Q: What does r2SCAN+rVV10 give for CuHfTaS5 in P21/m?
A: The splitting between the top two valence bands at the VBM is 0.27 eV, the minimum energy separation to the next conduction band for states near the CBM is 0.06 eV, the closest approach in energy of the top valence band to the next lower band around the VBM is 0.14 eV, the smallest effective mass of holes parallel to the layers is 0.50 m_e and the in-plane hole effective mass anisotropy (max/min) is 3.3.

Task: estimate the r2SCAN+rVV10 result for beta-V2O5.
Answer: splitting between the top two valence bands at the VBM 0.02 eV, minimum energy separation to the next conduction band for states near the CBM 0.07 eV, closest approach in energy of the top valence band to the next lower band around the VBM 0.00 eV, abs(E_c↑ − E_c↓) 0.00 eV, energy separation between the VBM and the opposite-spin valence band edge 0.00 eV and average in-plane hole effective mass 3.33 m_e

Task: estimate the DFT-r2SCAN result for Na2PbSeBr2 in I4/mmm, No. 139.
Answer: splitting between the top two valence bands at the VBM 1.24 eV, minimum energy separation to the next conduction band for states near the CBM 0.60 eV, closest approach in energy of the top valence band to the next lower band around the VBM 1.17 eV and larger of mean m_e* and mean m_h* at the r²SCAN level 0.19 m_e

Q: What does r2SCAN+rVV10 give for K3AuSn4 in Pmmn, No. 59?
A: The splitting between the top two valence bands at the VBM is 0.00 eV, the minimum energy separation to the next conduction band for states near the CBM is 0.00 eV, the closest approach in energy of the top valence band to the next lower band around the VBM is 0.00 eV, the average effective mass of the heavier carrier is 0.48 m_e and the electron–hole directional contrast is 2.6.

Q: What does DFT-r2SCAN give for ZrPI in R-3m?
A: The splitting between the top two valence bands at the VBM is 1.49 eV, the minimum energy separation to the next conduction band for states near the CBM is 0.00 eV, the closest approach in energy of the top valence band to the next lower band around the VBM is 1.39 eV and the limited DOS mass of electrons calculated with r2SCAN is 1.04 m_e.

Task: estimate the r2SCAN+rVV10 result for KAcSiSe4 in P21, No. 4.
Answer: splitting between the top two valence bands at the VBM 0.30 eV, minimum energy separation to the next conduction band for states near the CBM 0.28 eV and closest approach in energy of the top valence band to the next lower band around the VBM 0.20 eV

Q: What does r2SCAN+rVV10 give for Mg2SbI in P-3m1?
A: The splitting between the top two valence bands at the VBM is 0.00 eV and the limited electron density-of-states effective mass is 1.19 m_e.

Task: estimate the DFT-r2SCAN result for Ga3AsS3 in Pmn21, No. 31.
Answer: splitting between the top two valence bands at the VBM 0.19 eV, minimum energy separation to the next conduction band for states near the CBM 0.44 eV, closest approach in energy of the top valence band to the next lower band around the VBM 0.11 eV and average effective mass of the heavier carrier 0.34 m_e